First-principles data

Task: estimate the DFT-PBEsol result for Hg3 Pb1 Te4 in P-43m.
Answer: unit cell volume (Z = 1) 301.1 Å³

Q: What does MACE-MPA-0 (machine-learned potential) give for Co8 Cr3 Fe1 in Cm?
A: The unit cell volume (24 atoms) is 258.4 Å³.

Task: estimate the HISS result for As4 Ga1 In3 in Pmm2.
Answer: unit cell volume 211.5 Å³, number of formula units Z 1 and volume per atom 26.44 Å³

Task: estimate the vdW-DF-cx result for Cs2Sb in Pnma.
Answer: unit cell volume 1106 Å³, number of atoms in the cell 24 and volume per atom 46.07 Å³

Task: estimate the TM result for Ge1 Pb4 Sn3 in P-43m.
Answer: unit cell volume 290.0 Å³ and number of atoms in the cell 8

Q: What does r2SCAN+D3(BJ) give for Al2 In3 P3 Sb2 in R3m?
A: The unit cell volume (hexagonal axes) is 801.4 Å³ and the number of formula units Z is 3.

Task: estimate the DFT-PBE result for NaCl-type LaBi.
Answer: unit cell volume (Z = 4) 295.5 Å³

Q: What does DFT-PBE give for InGaAl2N4 in Pm?
A: The unit cell volume is 97.49 Å³ and the number of atoms in the cell is 8.

Task: estimate the hybrid DFT (HSE06) result for Mg1 Pb2 Sn1 Te4 in P-1.
Answer: unit cell volume 254.6 Å³ and number of formula units Z 1

Q: What does DFT-PBE give for Mn6 N2 Pd1 Ru1 in P4/mmm (remark: doubtful)?
A: The unit cell volume (Z = 1) is 116.9 Å³ and the volume per atom is 11.69 Å³.

Q: What does PET-MAD-S 1.6+D3(BJ) (machine-learned potential) give for Ca1 F4 Mg1 in Cmc2_1?
A: The unit cell volume is 291.6 Å³ and the number of formula units Z is 4.

Q: What does EAM (force field) give for Pt2 W1 in C2/m?
A: The unit cell volume is 96.47 Å³ and the number of atoms in the cell is 6.

Task: estimate the DFT (r2SCAN) result for Al1 As3 Ga3 N1 in Pm.
Answer: unit cell volume 153.4 Å³ and number of formula units Z 1

Task: estimate the DFT (LDA) result for Br3 Cs1 Pd1 in C2/m.
Answer: unit cell volume 650.9 Å³ and number of formula units Z 4

Q: What does r2SCAN+rVV10 give for Ag3 Au1 Te2 in P2_1?
A: The unit cell volume (Z = 2) is 277.6 Å³.

Task: estimate the revTPSS result for As3 B1 Ti5 in P6_3/mcm.
Answer: unit cell volume (Z = 2) 251.6 Å³